First-principles data

r2SCAN fit to orders, mean field gives Cr2ZnSe4 (space group Fd-3m) a mean-field estimate of the Curie point from Jij fitted to spin-configuration energies of 193 K.